## bilayer CdI2O6
r2SCAN+rVV10 results
ideal work of separation: 0.897 J/m^2
shear stiffness: 42.9 GPa/nm
interlayer gap between outermost atomic planes: 1.39 angstrom

## LaAgMgTe3 (space group No. 11)
r2SCAN+rVV10 results
average net Bader charge per Ag atom: 0.03 e
average net Bader charge per La atom: 1.72 e
average net Bader charge per Mg atom: 1.65 e
average net Bader charge per Te atom: -1.13 e